Calculated properties

Y2O2(O2) (C2/m) / DFT-r2SCAN / net spin moment: 0.00 μ_B/atom
K₂TaF₈ (#2) / DFT-r2SCAN / net spin moment: 0.09 μ_B/atom
CoPdRhS₄ (#74) / DFT-r2SCAN / net spin moment: 0.00 μ_B/atom
HgGa2SiAs4 (I-42m) / DFT-r2SCAN / net spin moment: 0.00 μ_B/atom